Compound & Space group & Theory & Volume of the unit cell [Å³] & Number of atoms in the cell \\
\hline
monoclinic Nb1 O6 Sn1 Ta1 & Cm & r²SCAN & 267.6 & 18 \\
kesterite-type copper zinc germanium sulfide & - & r²SCAN+rVV10 & 292.9 & 16 \\